Calculated properties

crystal	space group	method	result
RbAgMnSe2	Cmme	r²SCAN+rVV10	maximum local spin magnetic moment μ$_{spin}$ within a sphere 4.14 μB
Ti$_3$V$_3$Sn$_2$	R32, #155	r²SCAN	maximum local spin magnetic moment μ$_{spin}$ within a sphere 1.52 μB
La$_2$Fe$_2$Si$_2$N	C2/m, #12	r²SCAN	maximum local spin magnetic moment μ$_{spin}$ within a sphere 2.03 μB
MgV$_2$Rh$_3$	P4/mmm, #123	r²SCAN	maximum local spin magnetic moment μ$_{spin}$ within a sphere 1.01 μB
Gd$_4$N$_2$S$_3$	C2/m, #12	r²SCAN	maximum local spin magnetic moment μ$_{spin}$ within a sphere 6.84 μB
LaAgMgFeO$_6$	Pc, #7	r²SCAN+U	maximum local spin magnetic moment μ$_{spin}$ within a sphere 3.25 μB; ΔE (lowest non-altermagnetic order minus lowest altermagnetic order) -13 meV per magnetic atom
Cr$_2$MnCo$_5$	I4/mmm, #139	r²SCAN	maximum local spin magnetic moment μ$_{spin}$ within a sphere 3.34 μB
MoSi2-type FeAl$_2$	I4/mmm, #139	r²SCAN	maximum local spin magnetic moment μ$_{spin}$ within a sphere 0.91 μB
CrAsS$_3$	Pnma, #62	r²SCAN+rVV10	maximum local spin magnetic moment μ$_{spin}$ within a sphere 2.62 μB; ΔE (lowest non-altermagnetic order minus lowest altermagnetic order) -2.1 meV per magnetic atom
VMn3P4	Pm	r²SCAN	maximum local spin magnetic moment μ$_{spin}$ within a sphere 2.73 μB
Cr$_2$PtN	Pmmn, #59	r²SCAN	maximum local spin magnetic moment μ$_{spin}$ within a sphere 2.41 μB
TaCo$_5$Ga$_4$	P4/mmm, #123	r²SCAN	maximum local spin magnetic moment μ$_{spin}$ within a sphere 1.32 μB
CrRh5Zn4	P4/mmm	r²SCAN	maximum local spin magnetic moment μ$_{spin}$ within a sphere 2.63 μB
La$_3$Y$_{12}$Sc	P4/mmm, #123	r²SCAN	maximum local spin magnetic moment μ$_{spin}$ within a sphere 0.86 μB
TaFeCoGa	F$\bar{4}$3m, #216	r²SCAN	maximum local spin magnetic moment μ$_{spin}$ within a sphere 1.56 μB
Cs$_2$UNp$_2$Se$_6$	C2/m, #12	r²SCAN+rVV10	maximum local spin magnetic moment μ$_{spin}$ within a sphere 3.67 μB